At the r2SCAN meta-GGA level, LaScNi4 [F-43m] shows a unit-cell volume of 356.6 Å³, a number of formula units Z of 4 and a volume per atom of 14.86 Å³.